First-principles data

Compound  Space group  Case  Method  Result
rhombohedral ordered Sc0.5In0.5N  R-3m  (0001) biaxial strain, ε = +2.4%  optB86b-vdW  mean atomic volume 12.5 Å³ per atom
orthorhombic NpBr3F  Ima2  -  r2SCAN+rVV10  energy above hull (E_hull) 45 meV/atom; cohesive energy E_c 4.20 eV atom⁻¹; mass per unit volume 5.89 g/cm3; DFT+SOC formation energy -2.136 eV atom⁻¹